## ordered CuAlSe₁.₅S₀.₅ (C2)
HSE results
calculated band gap E_g: 2.46 eV

## ScNbO₄ (P4̄m2), at 6 GPa
GGA-PBE results
m_h* (harmonic average over directions): 1.283 mₑ

## Li₂PO₂N (Cmc2₁)
HSE results
calculated band gap E_g: 7.57 eV

## ordered Hf₀.₆Zr₀.₄STe (P3m1), +1.5% equibiaxial strain in (0001), other strain components zero
r2SCAN+D3(BJ) results
ΔE vs. the undeformed cell: 3.753 meV/atom
mean biaxial stress (tension positive): 1.627 GPa

## ordered W₀.₇₅Mo₀.₂₅ (P4/mmm)
GGA-PBEsol results
basal-plane resistivity due to electron-phonon scattering at 300 K: 5.355 μΩ-cm
phonon-limited electrical resistivity ρ_c at 300 K: 5.338 μΩ-cm
electron-phonon interaction constant lambda: 0.312
mean free path l_e of conduction electrons at 300 K: 15.62 nm

## LiCoO2 (Fd-3m)
r2SCAN+U results
magnetic moment per atom: 0.00 Bohr magnetons per atom

## TiMoN (I-4m2)
GGA-PBEsol results
remark: without LO-TO splitting
highest-frequency Γ mode without LO–TO splitting: 670 1/cm

## PtRu3 (P-6m2)
GGA-PBEsol results
volumetric mass density: 15.02 g/cm3
average distance from each atom to its closest neighbor: 2.618 Å
lattice constant a: 2.709 Å
lattice constant c: 8.670 Å
average Pt-site bond length (12 nearest neighbors): 2.734 Å

## Cs2AgSbBr6 double perovskite (Fm-3m)
r²SCAN results
volumetric mass density: 4.56 g/cm3
decomposition energy (negative if stable): -3 meV/atom
cohesion energy: 2.72 eV per atom

## RbTaBr₆ (F4̄3m)
HSEsol results
enthalpy of formation: -1.28 eV per atom

## YRhSi₂ (Cmcm)
GGA-PBEsol results
logarithmic average phonon frequency ω_log: 15.7 meV
London penetration depth λ_L in the clean limit: 50 nm
ξ_0 (clean limit): 151 nm
relative spread of the superconducting gap Δ_k across the Fermi surface: 27 %
electron–phonon coupling constant times mean square phonon energy: 330 meV²

## ZnBr₂ (R3̄m)
SCAN results
calculated band gap E_g: 3.63 eV

## ordered SbCl₁.₅I₁.₅ (P31m), 2D sheet, 2-layer
LDA results
cleavage energy: 0.14 J/m²

## Si–25% Ge alloy with aluminum doping of 10^19.6 cm⁻³, grown at 900 °C under a hydrogen partial pressure of 10^−1 bar and post-annealed at 300 °C
HSE (25% exact exchange in Si, 33% in Ge) results
acceptor transition level relative to the VBM: 0.0328 eV

## CsNaMgO₂ (C2/c)
r²SCAN results
enthalpy of formation: -1.91 eV per atom

## BiCd₂As₃Cl₄ (Pm)
an optimally tuned hybrid with spin-orbit coupling results
calculated band gap E_g: 1.35 eV